First-principles data

r2SCAN gives Cu3Bi in Pm-3m an energy above hull of 296 meV/atom, a cohesive energy of 3.20 eV/atom, a states at Fermi level of 0.28 per eV per atom, an unenhanced Sommerfeld coefficient of 2.68 mJ/(mol K²), a density of 10.62 g/cm³ and a formation energy with spin-orbit coupling of 0.336 eV/atom.
PBEsol+DMFT gives NbTa2Si2 in No. 127 an electronic heat capacity coefficient γ of 8.020 mJ/(mol K²).
PBEsol predicts that D022 Al3Ti has an entropy at 298.15 K of 89.52 J/(mol K). In the lab, it shows a standard entropy of 94.6 J/(mol K) (γ, 298 K).
PBEsol+DMFT gives Rh7Si in No. 225 an electronic heat capacity coefficient γ of 22.360 mJ/(mol K²).
PBEsol+DMFT predicts that VCsTe3 in No. 20 has an electronic heat capacity coefficient γ of 3.810 mJ/(mol K²).
r2SCAN gives enargite-type Cu3SbS4 an isochoric heat capacity (50 K) of 60.0 J/(mol K), an isochoric heat capacity (100 K) of 116.0 J/(mol K), an isochoric heat capacity (200 K) of 168.0 J/(mol K), an isochoric heat capacity (298 K) of 184.0 J/(mol K), an isochoric heat capacity (600 K) of 195.2 J/(mol K) and an isochoric heat capacity (1000 K) of 198.4 J/(mol K).
r2SCAN predicts that La4Ni2Ru in I-42d has an energy above hull of 43 meV/atom, a cohesive energy of 4.72 eV/atom, a states at Fermi level of 0.30 per eV per atom, an unenhanced Sommerfeld coefficient of 4.97 mJ/(mol K²) and a density of 7.29 g/cm³.
r2SCAN predicts that ZnAg3Ca3 in No. 12 has an energy above hull of 9 meV/atom, a cohesive energy of 2.63 eV/atom, a states at Fermi level of 0.49 per eV per atom, an unenhanced Sommerfeld coefficient of 8.05 mJ/(mol K²) and a density of 4.84 g/cm³.
r2SCAN predicts that beta-K2SO4-type Tl2SeO4 has a vibrational entropy (50 K) of 72.8 J/(mol K), a vibrational entropy (100 K) of 133.7 J/(mol K), a vibrational entropy (200 K) of 211.4 J/(mol K), a vibrational entropy (298 K) of 264.6 J/(mol K), a vibrational entropy (600 K) of 371.7 J/(mol K) and a vibrational entropy (1000 K) of 457.1 J/(mol K). Measurements on it find a standard entropy of 56 cal/(mol K) (298 K).
r2SCAN+rVV10 predicts that CuTe2Se2 in C2/c has an energy above hull of 78 meV/atom, a cohesive energy of 2.92 eV/atom, a states at Fermi level of 0.38 per eV per atom, an unenhanced Sommerfeld coefficient of 4.50 mJ/(mol K²), a density of 6.10 g/cm³ and a formation energy with spin-orbit coupling of -0.007 eV/atom.
r2SCAN+rVV10 predicts that Ti4CoTe4 in No. 72 has an energy above hull of 54 meV/atom, a cohesive energy of 4.57 eV/atom, a states at Fermi level of 0.45 per eV per atom, an unenhanced Sommerfeld coefficient of 9.54 mJ/(mol K²), a density of 5.56 g/cm³ and a formation energy with spin-orbit coupling of -0.713 eV/atom.
PBEsol+DMFT predicts that CaMoAsO6 in P312 (on the lattice of BaMoAsO6) has an electronic heat capacity coefficient γ of 20.511 mJ/(mol K²).
r2SCAN predicts that Th6Cd7 in Pbam has an energy above hull of 3 meV/atom, a cohesive energy of 3.49 eV/atom, a states at Fermi level of 0.71 per eV per atom, an unenhanced Sommerfeld coefficient of 21.7 mJ/(mol K²), a density of 10.48 g/cm³ and a formation energy with spin-orbit coupling of -0.169 eV/atom.
PBEsol+DMFT predicts that CoMn5 in No. 47 has an electronic heat capacity coefficient γ of 23.364 mJ/(mol K²).
r2SCAN gives Ag2Sb in C2/m an energy above hull of 102 meV/atom, a cohesive energy of 2.66 eV/atom, a states at Fermi level of 0.33 per eV per atom, an unenhanced Sommerfeld coefficient of 2.37 mJ/(mol K²), a density of 9.06 g/cm³ and a formation energy with spin-orbit coupling of 0.103 eV/atom.
r2SCAN+rVV10 predicts that Nb3MnSe8 in No. 187 has an energy above hull of 32 meV/atom, a cohesive energy of 4.68 eV/atom, a states at Fermi level of 0.35 per eV per atom, an unenhanced Sommerfeld coefficient of 9.7 mJ/(mol K²) and a density of 6.08 g/cm³.
r2SCAN gives Ba2PuRuO6 in Fm-3m an energy above hull of 1 meV/atom, a cohesive energy of 5.77 eV/atom, a states at Fermi level of 0.17 per eV per atom, an unenhanced Sommerfeld coefficient of 4.1 mJ/(mol K²), a density of 8.14 g/cm³ and a formation energy with spin-orbit coupling of -2.723 eV/atom.
r2SCAN gives Sc4C2S in No. 63 an energy above hull of 52 meV/atom, a cohesive energy of 5.99 eV/atom, a states at Fermi level of 0.36 per eV per atom, an unenhanced Sommerfeld coefficient of 5.88 mJ/(mol K²) and a density of 3.61 g/cm³.
r2SCAN predicts that La2Ni3ZnSn4 in P-4m2 has an energy above hull of 34 meV/atom, a cohesive energy of 4.21 eV/atom, a states at Fermi level of 0.46 per eV per atom, an unenhanced Sommerfeld coefficient of 10.8 mJ/(mol K²), a density of 7.92 g/cm³ and a formation energy with spin-orbit coupling of -0.575 eV/atom.
r2SCAN gives CdCuAgSiSe4 in No. 82 an isochoric heat capacity (50 K) of 79.2 J/(mol K), an isochoric heat capacity (100 K) of 135.2 J/(mol K), an isochoric heat capacity (200 K) of 175.2 J/(mol K), an isochoric heat capacity (298 K) of 187.2 J/(mol K), an isochoric heat capacity (600 K) of 196.0 J/(mol K) and an isochoric heat capacity (1000 K) of 198.4 J/(mol K).
r2SCAN gives Al3Mn4 in No. 12 an isochoric heat capacity (50 K) of 27.3 J/(mol K), an isochoric heat capacity (100 K) of 88.2 J/(mol K), an isochoric heat capacity (200 K) of 142.8 J/(mol K), an isochoric heat capacity (298 K) of 158.9 J/(mol K), an isochoric heat capacity (600 K) of 170.8 J/(mol K) and an isochoric heat capacity (1000 K) of 172.9 J/(mol K).
r2SCAN+rVV10 predicts that ZnMnGa4Se8 in C2 has an isochoric heat capacity (50 K) of 115 J/(mol K), an isochoric heat capacity (100 K) of 225 J/(mol K), an isochoric heat capacity (200 K) of 307 J/(mol K), an isochoric heat capacity (298 K) of 329 J/(mol K), an isochoric heat capacity (600 K) of 344 J/(mol K) and an isochoric heat capacity (1000 K) of 347 J/(mol K).
PBEsol gives SrN2 in I4/mmm an entropy at 298.15 K of 72.39 J/(mol K).
r2SCAN predicts that Al3RhCa3Si2 in No. 189 has an energy above hull of 91 meV/atom, a cohesive energy of 4.13 eV/atom, a states at Fermi level of 0.68 per eV per atom, an unenhanced Sommerfeld coefficient of 14.40 mJ/(mol K²) and a density of 3.35 g/cm³.